Simulation summary

With HSE06 with spin–orbit coupling, we obtain for electrons as charge carriers in tetragonal La₂Zr₂O₅S₂ (I4/mmm) a Seebeck coefficient (1e+18 cm⁻³ doping, 300 K) of -473 μV K⁻¹, a Seebeck coefficient (1e+19 cm⁻³ doping, 300 K) of -275 μV K⁻¹, a Seebeck coefficient (1e+20 cm⁻³ doping, 300 K) of -88 μV K⁻¹ and a Seebeck coefficient (1e+21 cm⁻³ doping, 300 K) of -32 μV K⁻¹.